Simulation summary

Formula  Symmetry  Functional  Remark  Result
CaLa3H2  R3m  r²SCAN  -  unit-cell volume (hexagonal axes) 526.5 Å³; number of formula units Z 3
rhombohedral TlBiTe2  R-3m, #166  HSE  -  unit-cell volume (hexagonal axes, Z = 3) 426.4 Å³
hexagonal Pu2Ni  P-62m, #189  GGA-PBEsol  not the ground state  unit-cell volume (Z = 3) 180.7 Å³
Mn3W2Br12  P3  r2SCAN+U+rVV10  -  unit-cell volume (17 atoms) 476.5 Å³
orthorhombic AuBiNb2O6  Pmm2, #25  GGA-PBEsol  -  unit-cell volume 129.8 Å³; number of atoms in the cell 10
hexagonal NaBeAs  P63/mmc, #194  HSE  -  unit-cell volume (Z = 2) 112.4 Å³
monoclinic LiAgAs2Te4  C2/m, #12  r2SCAN+rVV10  -  unit-cell volume (Z = 2) 415.5 Å³
hexagonal TiCu3  P63/mmc, #194  GGA-PBEsol  -  unit-cell volume 100.8 Å³; number of formula units Z 2; volume per atom 12.60 Å³
orthorhombic ordered In0.75Ga0.25Sb0.25As0.75  Pmm2, #25  PBE+D3  -  unit-cell volume (8 atoms) 233.3 Å³; volume per atom 29.16 Å³
orthorhombic CdSiAsP  I212121, #24  GGA-PBEsol  -  unit-cell volume (16 atoms) 355.5 Å³; volume per atom 22.22 Å³
Ti2NiRhSb2  R3m  r2SCAN+rVV10  -  unit-cell volume (hexagonal axes) 323.8 Å³; number of atoms in the cell 18
monoclinic Sr3CoSi2O8  C2/c, #15  PBE+U  -  unit-cell volume (56 atoms) 742.6 Å³
Sc5Pb3  P63/mcm  MACE-MPA-0 (a learned potential that was trained on PBE), at its own relaxed structure and not DFT's  -  unit-cell volume (16 atoms) 396.3 Å³; volume per atom 24.77 Å³
monoclinic ordered Ta0.25Nb0.75NO  C2, #5  GGA-PBEsol  -  unit-cell volume (24 atoms) 312.1 Å³
Cu2TaNb3Sb6  Fmm2  r²SCAN  -  unit-cell volume 950.2 Å³; number of formula units Z 4; volume per atom 19.80 Å³
orthorhombic Sn3C  Imm2, #44  GGA-PBEsol  -  unit-cell volume (16 atoms) 402.6 Å³; volume per atom 25.16 Å³
cubic CsK2As  Fm-3m, #225  GGA-PBEsol  -  unit-cell volume 545.0 Å³; number of formula units Z 4
trigonal Hf2TiS6  P-31m, #162  DFT-LDA  -  unit-cell volume (9 atoms) 175.9 Å³
rhombohedral TiAu3  R-3m, #166  r²SCAN  -  unit-cell volume (hexagonal axes) 210.3 Å³; number of formula units Z 3
orthorhombic NbO2  Fmm2, #42  rVV10  -  unit-cell volume (Z = 4) 153.3 Å³
monoclinic RbCuRhCl6  C2, #5  r2SCAN+U+rVV10  -  unit-cell volume 481.1 Å³; number of formula units Z 2
L21 NbRu2Al  -  PET-OMat-S (machine-learned potential)  -  unit-cell volume (Z = 4) 238.0 Å³
triclinic Mn2Fe5  P-1, #2  r²SCAN  -  unit-cell volume 173.3 Å³; number of formula units Z 2
rhombohedral CsLuCl2Br2  R3m, #160  MACE-MPA-0 (machine-learned potential)  -  unit-cell volume (hexagonal axes, Z = 3) 615.0 Å³; volume per atom 34.17 Å³
trigonal Ge2Si  P-3m1, #164  DFT-LDA  -  unit-cell volume (6 atoms) 128.3 Å³
rhombohedral ZnZrO3  R3c, #161  rigid-ion Morse (force field)  -  unit-cell volume (hexagonal axes, Z = 6) 346.2 Å³
bct Sn  I4/mmm, #139  GGA-PBEsol  -  unit-cell volume (2 atoms) 52.32 Å³; volume per atom 26.16 Å³
AtCl3  Cmc21  SCAN+rVV10  -  unit-cell volume 485.4 Å³; number of atoms in the cell 16
tetragonal TaBeB  I41md, #109  r²SCAN  -  unit-cell volume 118.3 Å³; number of atoms in the cell 12; volume per atom 9.860 Å³
trigonal SnV2CS2  P-3m1, #164  r²SCAN  -  unit-cell volume 91.38 Å³; number of formula units Z 1
monoclinic Rb6Fe2O5  Cm, #8  r²SCAN  -  unit-cell volume (26 atoms) 582.4 Å³; volume per atom 22.40 Å³
tetragonal Ag6GaGe9As12  I-4, #82  r²SCAN  -  unit-cell volume 1234 Å³; number of formula units Z 2; volume per atom 22.03 Å³